Calculations on GeMg₂O₆Zr [R3] with GGA-PBE yield a volume of the unit cell (hexagonal axes) of 326.8 Å³, a number of formula units Z of 3 and a volume per atom of 10.89 Å³. With GGA-PBEsol, we obtain for CHfNTa [P3m1] a volume of the unit cell of 44.79 Å³ and a number of formula units Z of 1. Calculations on YMg2B6 [Pmma] with r²SCAN yield a unit cell volume (18 atoms) of 187.0 Å³. With GGA-PBEsol, we obtain for Ge₆NiY₂ [Amm2] a unit cell volume (18 atoms) of 335.6 Å³. With GGA-PBEsol, we obtain for In₃Pt₂ [P3̄m1] a cell volume of 99.08 Å³ and a number of atoms in the cell of 5. With r²SCAN, we obtain for CrMg₂O₄ [Pbcm] a unit cell volume of 281.7 Å³ and a number of atoms in the cell of 28. With LDA, we obtain for LaP₂Rh₂ [I4/mmm] a unit cell volume of 167.2 Å³ and a number of atoms in the cell of 10. With GGA-PBEsol, we obtain for Ca2CdBi2 [Cmc21] a cell volume of 600.4 Å³ and a number of atoms in the cell of 20. Calculations on carbon dioxide [P6₂22] with GGA-PBE yield a volume of the unit cell of 75.12 Å³ and a number of formula units Z of 3. Calculations on SnIrSe [P21] with r²SCAN yield a volume of the unit cell of 244.6 Å³ and a number of formula units Z of 4. With r²SCAN, we obtain for Rb2MnBr4 [I4/mmm] a cell volume V (Z = 2) of 485.7 Å³. Calculations on beta-carborundum with r²SCAN yield a volume of the unit cell (8 atoms) of 83.19 Å³.